First-principles data

Hg5SeTe4 (space group R3m) | PET-OMAD-S (machine-learned potential) | cell volume V (hexagonal axes): 1004 Å³ | number of formula units Z: 3 | volume per atom: 33.46 Å³
RbTl₂SmBr₆ (space group R3, No. 146) | r²SCAN+rVV10 | cell volume V (hexagonal axes, Z = 3): 1156 Å³